DFT results

- CaCu5-type LaCo5: r²SCAN+rVV10 total magnetic moment per formula unit 7.73 μB
- NaAuO2 in Cmcm: r2SCAN magnetic moment 0.00 μB/formula unit
- Ni2RhP in Cmcm: r2SCAN magnetic moment per formula unit 0.00 μB
- CsCu4Se3 in P4/mmm: r²SCAN+rVV10 net moment per formula unit 0.00 μB
- K3MgCuBiO6 in C2: PBEsol (remark: another spin order may be lower) total magnetic moment per formula unit 1.00 μB
- Ag2Cu(SO4)F2 in Cm: r2SCAN (remark: the magnetic order is undecided) net magnetic moment 1.0 μB/formula unit
- Rh2Pt6Zn in C2/m: r2SCAN net magnetic moment 2.45 μB/formula unit
- DyNi2P2 in I4/mmm: r2SCAN (remark: other calculations of this phase find no net moment) net magnetic moment 4.79 μB/formula unit
- NaRhF6 in R-3: r²SCAN+D3(BJ)-ATM (remark: other calculations of this phase find no net moment) magnetic moment per formula unit 2.0 μB
- Zr10Co5Ir4CuSn2Bi8 in P2: r2SCAN magnetic moment 0.00 μB per formula unit
- Sm3TaO7 in Amm2: PBEsol (remark: 4f moments left out) magnetic moment per formula unit 0.00 μB
- MoReTe4 in P-6m2: rev-vdW-DF2 magnetic moment 0.37 μB per formula unit
- HfNbMn2 in P4/mmm: r2SCAN total spin moment 0.00 μB per formula unit
- CuSbF6 in R-3: r2SCAN total spin moment 0.11 μB per formula unit
- FeCo4Pt6Mn in Pmm2: HSEsol (remark: another spin order may be lower) total magnetic moment 18.17 μB/formula unit
- La4Pd3Bi8 in P-4m2: r²SCAN+rVV10 total magnetic moment 0.00 μB/formula unit
- Rb2KAg9Au6 in Pnma: r2SCAN magnetic moment 0.00 μB/formula unit
- CsRhF6 in R-3: PBEsol (remark: other calculations of this phase find no net moment) total magnetic moment 2.0 μB/formula unit
- LaDyNi4Ga2 in P-6m2: r2SCAN (remark: another spin order may be lower) total spin moment per formula unit 4.91 μB
- Mn2Pt3Ni3 in P1: MS-PBEl (remark: doubtful) magnetic moment 0.00 μB per formula unit
- TiB2C2 in Pnnm: r2SCAN total spin moment 0.00 μB per formula unit
- Fe5O8 in P-1: r²SCAN+U total magnetic moment 4.00 μB/formula unit
- CoAg in P-6m2: PBE+D2 (remark: another spin order may be lower) net magnetic moment 1.73 μB/formula unit
- YMnPb in P63/mmc: HSE06 (remark: another spin order may be lower) magnetic moment 4.63 μB/formula unit
- SrCo3B in Imma: PBEsol (remark: another spin order may be lower) net moment per formula unit 3.31 μB
- CdZnOF2 in Cc: rev-vdW-DF2 magnetic moment per formula unit 0.00 μB
- MnFe2CuTe4 in P-42m: PBEsol (remark: not the ground state) net magnetic moment 5.92 μB per formula unit
- TaZn2Al in P4/mmm: r2SCAN total magnetic moment 0.00 μB per formula unit
- BaLu2Se4 in Pnma: r2SCAN net moment 0.00 μB/formula unit
- K2U2SnSe6 in C2/m: r²SCAN+rVV10 total magnetic moment 4.00 μB per formula unit
- ZrGe2 in Cmcm: r2SCAN magnetic moment 0.00 μB/formula unit
- Sc2NbSb3 in R-3m: PBE total magnetic moment per formula unit 0.00 μB